DFT results

| Formula | Symmetry | Method | Elastic shear modulus [GPa] | Young's modulus E [GPa] | Poisson's ratio | ρ_calc [g cm⁻³] | Hydrostatic bulk modulus [GPa] | Universal elastic anisotropy index |
|---|---|---|---|---|---|---|---|---|
| Bi5Ir2O12 | C2/m | r2SCAN | 48.1 | 127 | 0.32 | 9.79 | 119 | 0.50 |
| Hf2Ir2Sn | P4/mbm | r2SCAN | 71.6 | 190 | 0.32 | 15.3 | 180 | 0.62 |